Computed values

r²SCAN gives Cd3Hg2S5 (R3m) (-3% uniaxial strain along [0001]) a frequency of the lowest Γ-point optical mode (negative values denote imaginary frequencies) of 18.70 cm^-1.

PET-MAD-S 1.6 (machine-learned potential) gives Al4YZr (No. 216) a frequency of the lowest Γ-point optical mode (negative values denote imaginary frequencies) of 159.8 cm^-1.

HSE06+D3(BJ) predicts that H3I3S3TiZr2 (No. 8) has a frequency of the lowest Γ-point optical mode (negative values denote imaginary frequencies) of 113.5 cm^-1.

GGA-PBEsol gives Hf6CNO (P312) a frequency of the lowest Γ-point optical mode (negative values denote imaginary frequencies) of 94.70 cm^-1.